Computed values

Crystal	Symmetry	Theory	Result
CoIrTe₄	P2/m	r2SCAN+rVV10	unscreened Drude ħω_p 4.26 eV; minimum unscreened plasma energy over polarizations 3.20 eV; lowest plasmon energy 19.41 eV; fraction of incident sunlight absorbed by an opaque specimen 45 %; luminous transmittance of a 10 nm thick film 25 %; hyperbolic spectral bandwidth Δ(ħω) 0.00 eV
LaScS₂	R-3m	r2SCAN	unscreened Drude ħω_p 5.23 eV; minimum unscreened plasma energy over polarizations 5.07 eV; lowest plasmon energy 11.87 eV; −ε_1/ε_2 at 633 nm 1.8; fraction of incident sunlight absorbed by an opaque specimen 34 %; luminous transmittance of a 10 nm thick film 77 %
Cu₂SeCl₂	C2/c	r2SCAN	unscreened Drude ħω_p 2.25 eV; minimum unscreened plasma energy over polarizations 1.32 eV; lowest plasmon energy 20.47 eV; −ε_1/ε_2 at 633 nm 0.10; fraction of incident sunlight absorbed by an opaque specimen 63 %; luminous transmittance of a 10 nm thick film 62 %
BaMg₂Au	Cmcm	r2SCAN	unscreened Drude ħω_p 3.39 eV; minimum unscreened plasma energy over polarizations 2.60 eV; lowest plasmon energy 8.08 eV; −ε_1/ε_2 at 633 nm 0.27; fraction of incident sunlight absorbed by an opaque specimen 37 %; luminous transmittance of a 10 nm thick film 28 %
Mn₂Pt₆B	Fm-3m	r2SCAN	unscreened Drude ħω_p 3.94 eV; lowest plasmon energy 23.92 eV; −ε_1/ε_2 at 633 nm 0.11; fraction of incident sunlight absorbed by an opaque specimen 39 %; luminous transmittance of a 10 nm thick film 16 %; average imaginary part of the interband relative permittivity (800–2500 nm) 39
CoRh₂Ga₃	P4/mmm	r2SCAN	unscreened Drude ħω_p 4.08 eV; lowest plasmon energy 19.74 eV; fraction of incident sunlight absorbed by an opaque specimen 47 %; luminous transmittance of a 10 nm thick film 27 %; average imaginary part of the interband relative permittivity (800–2500 nm) 27
La₆P₃Se₂S	C2/m	r2SCAN+rVV10	unscreened Drude ħω_p 4.01 eV; minimum unscreened plasma energy over polarizations 3.82 eV; lowest plasmon energy 1.55 eV; width of the transparent region above the plasmon frequency 0.58 eV; fraction of incident sunlight absorbed by an opaque specimen 57 %; luminous transmittance of a 10 nm thick film 74 %
LaAu11Zn	C2/m	r2SCAN	unscreened Drude ħω_p 4.53 eV; minimum unscreened plasma energy over polarizations 3.70 eV; −ε_1/ε_2 at 633 nm 0.73; fraction of incident sunlight absorbed by an opaque specimen 32 %; luminous transmittance of a 10 nm thick film 32 %; hyperbolic spectral bandwidth Δ(ħω) 0.00 eV
YGa₄	P2₁/m	r2SCAN	unscreened Drude ħω_p 4.30 eV; minimum unscreened plasma energy over polarizations 2.59 eV; lowest plasmon energy 14.17 eV; fraction of incident sunlight absorbed by an opaque specimen 40 %; luminous transmittance of a 10 nm thick film 14 %; hyperbolic spectral bandwidth Δ(ħω) 0.00 eV
Hf₃Ru₂Ag	P4/mmm	r2SCAN	unscreened Drude ħω_p 4.00 eV; minimum unscreened plasma energy over polarizations 3.12 eV; lowest plasmon energy 12.67 eV; fraction of incident sunlight absorbed by an opaque specimen 46 %; luminous transmittance of a 10 nm thick film 26 %; hyperbolic spectral bandwidth Δ(ħω) 0.00 eV
TlCu₂Te₂	I4/mmm	r2SCAN	unscreened Drude ħω_p 3.37 eV; minimum unscreened plasma energy over polarizations 1.76 eV; lowest plasmon energy 1.51 eV; width of the transparent region above the plasmon frequency 0.00 eV; fraction of incident sunlight absorbed by an opaque specimen 58 %; luminous transmittance of a 10 nm thick film 44 %
Y₂ZnSe	Cmcm	r2SCAN	unscreened Drude ħω_p 3.17 eV; minimum unscreened plasma energy over polarizations 2.60 eV; lowest plasmon energy 14.32 eV; −ε_1/ε_2 at 633 nm 0.60; fraction of incident sunlight absorbed by an opaque specimen 46 %; luminous transmittance of a 10 nm thick film 56 %